Simulation summary

Compound & Symmetry & Case & Method & Remark & Result \\
\hline
NaNpI4 & C2/m & - & r²SCAN+rVV10 & - & calculated direct band gap 1.76 eV; calculated band gap including spin-orbit coupling 1.31 eV \\
Ba2YbTaO6 & Fm-3m & - & B3LYP & - & formation energy per atom -3.39 eV atom⁻¹ \\
LiSbO$_3$ & Pnna & at 300 K & r²SCAN & - & 100 × F$_{cubic}$/F$_{harmonic}$ at classical thermal displacements 14; percentage contribution of four-phonon processes to the scattering of heat-carrying phonons 14; off-diagonal contribution to lattice thermal conductivity in percent 10 \\
Sr$_5$Al$_5$Sn & P-6m2 & $\mathrm{Hg_{Al}}$ defect (3-fold site), 1 in 20 & OFR2 & - & DOS near E$_F$ (about ±0.4 eV) 0.404 states/eV per atom \\
LiCa$_2$HgF$_8$ & P-1 & - & r²SCAN & - & formation energy per atom -3.01 eV atom⁻¹ \\
YIrSi$_3$ & I4mm & conduction electrons & r²SCAN + spin-orbit coupling & The undoped crystal's own electrons and holes change the coefficient by 10 μV/K or more up to 10²¹ per cm³ at 300 K, up to 10²¹ at 600 K and up to 10²¹ at 900 K, and the second set's often at heavier doping and lower temperature too. Those values, of which some even have their sign reversed, hang on the overlap, and on giving electrons and holes the same relaxation time. HSE06 gives these bands no gap & Seebeck coefficient α for a doping density of 1e+18/cm³ at 300 K 2 μV K⁻¹; Seebeck coefficient α for a doping density of 1e+19/cm³ at 300 K 2 μV K⁻¹; Seebeck coefficient α for a doping density of 1e+20/cm³ at 300 K 2 μV K⁻¹; Seebeck coefficient α for a doping density of 1e+21/cm³ at 300 K 1 μV K⁻¹ \\
ScTi$_2$Zn$_2$ & C2/m & - & r²SCAN & - & Sc 3d electron count per atom (filled states) 2.2; occupied Sc 3d band center relative to the Fermi level -1.60 eV; Ti 3d electron count per atom (filled states) 3.1; occupied Ti 3d band center relative to the Fermi level -1.25 eV; Zn 3d electron count per atom (filled states) 9.9; occupied Zn 3d band center relative to the Fermi level -7.33 eV \\
Fe$_3$TiSn$_2$(PO$_4$)$_6$ & R3 & - & HSE & - & calculated direct band gap 1.31 eV; calculated band gap including spin-orbit coupling 1.31 eV \\